formula	space group	system	theory	remark	result
ScLiSi2O6 clinopyroxene	C2/c	-	r2SCAN	-	volumetric mass density 3.07 g/cm³; energy relative to competing phases -5 meV/atom; cohesive energy (E_coh) 6.37 eV per atom
AgKSe2	C2/c	-	r2SCAN + spin-orbit coupling	-	VB spin splitting 0.00 meV; valence-band linear Rashba/Dresselhaus spin-splitting coefficient 0.00 eV Å; spin splitting Δ_CB 0.00 meV; conduction band spin splitting parameter α_c 0.00 eV Å
InHf3C	Pm-3m	-	r2SCAN	-	volumetric mass density 12.07 g/cm³; cohesive energy (E_coh) 6.36 eV per atom; DOS(E_F) 0.409 per eV per atom
TiIr4Zn2Ge	P4/mmm	193Ir Mössbauer spectrum	r2SCAN	-	isomer shift at Ir nuclei with respect to a metallic Ir absorber -0.64 mm/s
W2OF8	P1	-	r2SCAN+U+rVV10	-	B/G 1.69; speed of sound (longitudinal) 2.80 km/s; speed of sound (transverse waves) 1.61 km/s; average elastic wave velocity v_m 1.79 km/s; Debye temp. 225 K; minimal lattice thermal conductivity (k_min) 0.60 W/(m K)
Cd3Mg2S4Se	R3m	(10-10) plane strained biaxially by +1.5%	mBJ	-	calculated direct band gap 2.296 eV
V3O5F	Pmn21	-	r2SCAN+U	-	electron effective mass along c 1.7 m0; electron effective mass along the a axis 4.3 m0; electron effective mass along [010] 37 m0
Pd8Fe2Nb	C2/m	-	PBEsol	-	average volume per atom 14.3 Å³ per atom
IrCu2	Cmcm	-	r2SCAN	-	volumetric mass density 13.99 g/cm³; average distance from each atom to its closest neighbor 2.544 Å; length of lattice vector a 7.869 Å; b-axis length 4.471 Å; lattice constant c 4.309 Å; average of the 14 shortest interatomic distances from the Ir site 2.763 Å
Ga6Ni4La	P-6m2	-	r2SCAN	-	D(E_F) 0.49 per eV per atom
ZrCaN2	R-3m	-	WC	doubtful: it includes the strain energy of another functional's geometry	ΔE_f -1.69 eV per atom
MnKP4O12	C2/m	-	r2SCAN+U	elastically unstable	volumetric mass density 2.59 g/cm³
Al2Mn2Ca4O11	Fmmm	-	r2SCAN+U	-	net magnetic moment μ 0.00 Bohr magnetons per atom
C2H8NNaO6P2	P-1	electrons	HSE06 + spin-orbit coupling	-	peak τ-scaled power factor σS²/τ at 300 K 3.7 ×10¹⁰ W/(m K² s); peak τ-scaled power factor σS²/τ at 600 K 10 ×10¹⁰ W/(m K² s); peak τ-scaled power factor σS²/τ at 900 K 18 ×10¹⁰ W/(m K² s)
Os contact to InAlAs2(001)	-	-	r2SCAN	-	interfacial energy σ 1.79 J m-2
R-3c InF3(10-14) on Fm-3m Cs2TeBr6(100)	-	-	r2SCAN+rVV10	-	ideal work of separation 0.43 J m-2; smallest cross-interface atomic separation 2.55 Å; potential step due to the interface dipole 2.56 eV
Th2Cu	I4/mcm	-	r2SCAN	-	C11 124 GPa; C12 60.0 GPa; C13 51.2 GPa; C33 106 GPa; C44 34.5 GPa; C66 21.9 GPa
In2PdPt2Zr3Mg	Amm2	-	PBEsol	-	average DOS within approximately ±0.2 eV of the Fermi level 0.444 states/eV per atom; Voigt–Reuss–Hill shear modulus 59.00 GPa; Young's modulus E in the Hill approximation 155.1 GPa; Poisson's ratio (Hill) 0.315; longitudinal acoustic velocity (polycrystalline average) 4.662 km/s; v_t (polycrystal) 2.424 km/s
Zn2P2S6 (zinc phosphorus trisulfide)	C2/m	Va(P) defect, at the chemical potential limit most favorable to the defect	r2SCAN+rVV10 with HSE06 band edges	-	defect formation energy ΔH_D,q (q = -3, E_F = E_V) 8.42 eV
La8SiTe4S3	R-3m	-	r2SCAN+rVV10	-	La-5d N(E_F) per eV per La atom 0.68; La-4f N(E_F) per eV per La atom 0.13; Si-3p N(E_F) per eV per Si atom 0.13; Te-5s N(E_F) per eV per Te atom 0.002; Te-5p N(E_F) per eV per Te atom 0.078; S-3p N(E_F) per eV per S atom 0.039
InZn3Pt4Ca2	P-4m2	-	r2SCAN	-	modulus of rigidity (G) 25.2 GPa; Young's modulus E 70.0 GPa; Poisson's coefficient ν 0.39; volumetric mass density 10.1 g/cm³; bulk modulus B 102 GPa; A_U 0.27
CdLiCs2Sb2	Ibam	-	r2SCAN+rVV10	-	modulus of the antimony nuclear quadrupole coupling e²Qq/h 105 MHz; highest NQR transition frequency for Sb 30.2 MHz
CsRhS2	R3m	-	MVS	-	calculated bandgap energy 1.33 eV
LaBaTe2(11-20) surface	R-3m	7.0 Å thick film	HSE06	-	average DOS within approximately ±0.2 eV of the Fermi level 0.358 states/eV per atom
Bi2CaLi2Na2	R-3m	-	LDA (VWN)	-	electron effective mass m* 0.04 m0
Ni3CuGe2	Imma	-	r2SCAN	-	ΔE_f -0.11 eV per atom
W2ScAgO8	C2/c	at a temperature of 300 K	r2SCAN	-	upper cut-off frequency enclosing 50% of the integrated spectral thermal conductivity κ(ω) 53 1/cm; upper cut-off frequency enclosing 90% of the integrated spectral thermal conductivity κ(ω) 267 1/cm
NpScS3	Cmcm	-	r2SCAN	-	maximum spin moment within an atomic sphere 3.62 μB
Rh5Tm8C12	C2/m	-	r2SCAN	-	Drude plasma frequency 2.19 eV; rms Fermi velocity ⟨v_F²⟩^(1/2) 3.84 ×10⁵ m/s; ρ_0λ product 41.3 ×10⁻¹⁶ Ω m²; minimum plasma frequency 1.62 eV; maximum plasma energy ħω_p 2.72 eV; ρλ product along the best axis 27.2 ×10⁻¹⁶ Ω m²
Zn2Rh4ZrMg	P4/mmm	-	r2SCAN	-	shortest Mg–Rh distance 2.65 Å; shortest Rh–Zn distance 2.65 Å; shortest Zr–Rh distance 2.69 Å
Bi2ErO4Br	P4/mmm	positive charge carriers (holes)	r2SCAN + spin-orbit coupling	-	max. power factor/τ (Seebeck magnitude ≥ 100 μV/K, T = 300 K) 13 ×10¹⁰ W/(m K² s)
VMn2Tl3F9	P-3m1	-	r2SCAN+U	-	EFG V_zz (Mn) -0.037 ×10²¹ V/m²; η_Q(Mn) 0.00; modulus of the manganese nuclear quadrupole coupling e²Qq/h 0.295 MHz; highest NQR transition frequency for Mn 0.088 MHz; EFG V_zz (V) 0.034 ×10²¹ V/m²; η_Q(V) 0.00